Simulation summary

| Formula | Space group | Theory | Absolute entropy at 298.15 K [J/(mol K)] |
|---|---|---|---|
| Sc2RuCo | P4/mmm | PBEsol | 119.92 |
| anti-CdI2-type Ti2O | P-3m1 | PBEsol | 58.20 |